Computed values

r2SCAN+rVV10 predicts that Zn2PI [I-42d] has a me* in the ab plane of 0.18 m0 and an electron effective mass along c of 0.22 m0.

r2SCAN+rVV10 with HSE06 band edges predicts that the NiAl(110)/ScN(001) interface has a ΦBn of -0.15 eV.

DFT-r2SCAN predicts that Mn₂Si [I4/mmm, #139] has a mean imaginary dielectric constant ε₂ due to interband transitions at wavelengths of 800 to 2500 nm of 38.

r2SCAN+rVV10 gives ZrTeS [R3m, #160] a N(EF) including spin-orbit coupling of 0.12 per eV per atom.